Compound, Symmetry, Case, Theory, Longest distance from O to its first shell of neighbours [Å], Change in volume [%]
SrO2 (strontium peroxide), C2/c, at 5 GPa, DFT (PBEsol), 1.480, -12.10